Computed values

Compound; Space group; Functional; Result
La4GaPS2; P2/m; r²SCAN+rVV10; "Drude plasma frequency 2.01 eV; √⟨v_F²⟩ 3.67 ×10⁵ m/s; λ × ρ0 47.7 ×10⁻¹⁶ Ω m²; ħω_p,min 1.93 eV; maximum Drude plasma frequency 2.15 eV; product of bulk resistivity and mean free path (ρ0λ) along the optimal axis 43.3 ×10⁻¹⁶ Ω m²"
SrY₄Mg₅; P4/mmm; r2SCAN meta-GGA; "Drude plasma frequency 2.82 eV; √⟨v_F²⟩ 3.26 ×10⁵ m/s; λ × ρ0 22.3 ×10⁻¹⁶ Ω m²; ħω_p,min 2.34 eV; maximum Drude plasma frequency 3.03 eV; product of bulk resistivity and mean free path (ρ0λ) along the optimal axis 19.4 ×10⁻¹⁶ Ω m²"
HoMn₁₂; I4̄m2; r2SCAN meta-GGA; "Drude plasma frequency 1.23 eV; √⟨v_F²⟩ 1.74 ×10⁵ m/s; λ × ρ0 60.6 ×10⁻¹⁶ Ω m²; ħω_p,min 0.80 eV; maximum Drude plasma frequency 1.80 eV; product of bulk resistivity and mean free path (ρ0λ) along the optimal axis 28.6 ×10⁻¹⁶ Ω m²"
TmPtGa; Pnma; r2SCAN meta-GGA; "Drude plasma frequency 4.30 eV; √⟨v_F²⟩ 5.42 ×10⁵ m/s; λ × ρ0 15.2 ×10⁻¹⁶ Ω m²; ħω_p,min 3.49 eV; maximum Drude plasma frequency 4.78 eV; product of bulk resistivity and mean free path (ρ0λ) along the optimal axis 12.0 ×10⁻¹⁶ Ω m²"
Sc3PS2; Immm; r2SCAN meta-GGA; "Drude plasma frequency 5.05 eV; √⟨v_F²⟩ 6.45 ×10⁵ m/s; λ × ρ0 13.2 ×10⁻¹⁶ Ω m²; ħω_p,min 4.27 eV; maximum Drude plasma frequency 5.72 eV; product of bulk resistivity and mean free path (ρ0λ) along the optimal axis 10.9 ×10⁻¹⁶ Ω m²"
TiCoIrIn; F4̄3m; r2SCAN meta-GGA; "Drude plasma frequency 3.14 eV; √⟨v_F²⟩ 4.08 ×10⁵ m/s; λ × ρ0 21.3 ×10⁻¹⁶ Ω m²"
CaAu₂Al₃; C2/m; r2SCAN meta-GGA; "Drude plasma frequency 4.57 eV; √⟨v_F²⟩ 6.74 ×10⁵ m/s; λ × ρ0 17.3 ×10⁻¹⁶ Ω m²; ħω_p,min 3.47 eV; maximum Drude plasma frequency 5.94 eV; product of bulk resistivity and mean free path (ρ0λ) along the optimal axis 11.0 ×10⁻¹⁶ Ω m²"
SbAsP₂; R3m; r²SCAN+rVV10; "Drude plasma frequency 2.34 eV; √⟨v_F²⟩ 5.77 ×10⁵ m/s; λ × ρ0 55.0 ×10⁻¹⁶ Ω m²; ħω_p,min 1.92 eV; maximum Drude plasma frequency 2.53 eV; product of bulk resistivity and mean free path (ρ0λ) along the optimal axis 49.6 ×10⁻¹⁶ Ω m²"
Sc4Rh2ZnGa; R-3m; r2SCAN meta-GGA; "Drude plasma frequency 4.41 eV; √⟨v_F²⟩ 5.39 ×10⁵ m/s; λ × ρ0 14.6 ×10⁻¹⁶ Ω m²; ħω_p,min 4.40 eV; maximum Drude plasma frequency 4.41 eV; product of bulk resistivity and mean free path (ρ0λ) along the optimal axis 14.5 ×10⁻¹⁶ Ω m²"
Sc₂MgZn₈; Immm; r2SCAN meta-GGA; "Drude plasma frequency 4.09 eV; √⟨v_F²⟩ 5.35 ×10⁵ m/s; λ × ρ0 17.2 ×10⁻¹⁶ Ω m²; ħω_p,min 3.31 eV; maximum Drude plasma frequency 4.72 eV; product of bulk resistivity and mean free path (ρ0λ) along the optimal axis 13.4 ×10⁻¹⁶ Ω m²"
Mn2PdPt5; Pbam; r2SCAN meta-GGA; "Drude plasma frequency 5.28 eV; √⟨v_F²⟩ 4.63 ×10⁵ m/s; λ × ρ0 9.38 ×10⁻¹⁶ Ω m²; ħω_p,min 5.14 eV; maximum Drude plasma frequency 5.43 eV; product of bulk resistivity and mean free path (ρ0λ) along the optimal axis 8.99 ×10⁻¹⁶ Ω m²"
YbU(PO4)2; C2; r²SCAN+U; "Drude plasma frequency 0.09 eV; √⟨v_F²⟩ 0.05 ×10⁵ m/s; λ × ρ0 366 ×10⁻¹⁶ Ω m²; ħω_p,min 0.06 eV; maximum Drude plasma frequency 0.11 eV; product of bulk resistivity and mean free path (ρ0λ) along the optimal axis 216 ×10⁻¹⁶ Ω m²"
Ta₅Nb₂; I4/mmm; r2SCAN meta-GGA; "Drude plasma frequency 7.83 eV; √⟨v_F²⟩ 5.75 ×10⁵ m/s; λ × ρ0 4.84 ×10⁻¹⁶ Ω m²; ħω_p,min 7.04 eV; maximum Drude plasma frequency 8.20 eV; product of bulk resistivity and mean free path (ρ0λ) along the optimal axis 4.33 ×10⁻¹⁶ Ω m²"
VFe2Ni9; P4/mmm; r2SCAN meta-GGA; "Drude plasma frequency 2.32 eV; √⟨v_F²⟩ 2.13 ×10⁵ m/s; λ × ρ0 23.9 ×10⁻¹⁶ Ω m²; ħω_p,min 1.03 eV; maximum Drude plasma frequency 2.75 eV; product of bulk resistivity and mean free path (ρ0λ) along the optimal axis 16.7 ×10⁻¹⁶ Ω m²"
Fe₅Zn₂Al; I4/mmm; r2SCAN meta-GGA; "Drude plasma frequency 4.70 eV; √⟨v_F²⟩ 4.99 ×10⁵ m/s; λ × ρ0 14.0 ×10⁻¹⁶ Ω m²; ħω_p,min 4.66 eV; maximum Drude plasma frequency 4.71 eV; product of bulk resistivity and mean free path (ρ0λ) along the optimal axis 13.8 ×10⁻¹⁶ Ω m²"
ScAl2; Cmmm; r2SCAN meta-GGA; "Drude plasma frequency 4.17 eV; √⟨v_F²⟩ 5.08 ×10⁵ m/s; λ × ρ0 15.7 ×10⁻¹⁶ Ω m²; ħω_p,min 3.35 eV; maximum Drude plasma frequency 4.93 eV; product of bulk resistivity and mean free path (ρ0λ) along the optimal axis 11.8 ×10⁻¹⁶ Ω m²"